DFT results

crystal & space group & functional & magnetic moment [μB per formula unit] \\
\hline
Mg3AgSb3 & R-3m, #166 & r2SCAN+rVV10 & 0.00 \\
Rb2SnI4Cl2 & I4/mmm & DFT (r2SCAN) & 0.00 \\